r²SCAN run on TiNi2ZnAl4 (I4/mmm) finished: unit cell volume (Z = 2) = 216.3 Å³, volume per atom = 13.52 Å³
PET-MAD-S 1.6+D3(BJ) (machine-learned potential) run on Mo2Sn2S5Se3 (No. 8) finished: cell volume (24 atoms) = 529.9 Å³, volume per atom = 22.08 Å³
GGA-PBE run on WP (No. 186) finished: unit cell volume = 65.58 Å³, number of formula units Z = 2
LAK run on β-NiZn (Pm-3m) finished: unit cell volume = 24.56 Å³, number of formula units Z = 1, volume per atom = 12.28 Å³